[vdW-DF3-opt1] La-Sc-Cu compound LaScCu2 [#225]: unit-cell volume = 321.8 Å³, number of formula units Z = 4
[r2SCAN] RbMn2Te2 (rubidium manganese telluride) [#69]: unit-cell volume (Z = 4) = 591.8 Å³
[PBEsol] HfZrTa2W4C8 [#2]: unit-cell volume = 174.6 Å³, number of formula units Z = 1, volume per atom = 10.91 Å³
[SevenNet-0 (machine-learned potential)] KNbO3 (potassium metaniobate) [#148]: unit-cell volume (hexagonal axes, 30 atoms) = 476.7 Å³
[PBE+D3(BJ)] zinc-blende gallium(III) antimonide: unit-cell volume (8 atoms) = 233.7 Å³
[MACE-MPA-0 (machine-learned potential)] Ti-W-Co compound TiWCo4 [#216]: unit-cell volume (24 atoms) = 293.2 Å³
[r2SCAN] Ba6Ni5O15 (barium nickel oxide) [#155]: unit-cell volume (hexagonal axes, 78 atoms) = 1088 Å³
[BLYP] BaSi2O5 (barium disilicate) [#62]: unit-cell volume (32 atoms) = 517.1 Å³, volume per atom = 16.16 Å³
[PBEsol] Hf2Zr2TiAlN6 [#5]: unit-cell volume (24 atoms) = 258.7 Å³, volume per atom = 10.78 Å³
[PET-OMat-S (machine-learned potential)] BePr3PS4 [P-43m]: unit-cell volume = 226.0 Å³, number of formula units Z = 1
[r2SCAN] NaMg4PAs2 [#123]: unit-cell volume = 188.0 Å³, number of atoms in the cell = 8
[PBEsol] Ca-Sc-Zn-Ga compound CaScZnGa [#216]: unit-cell volume = 327.3 Å³, number of atoms in the cell = 16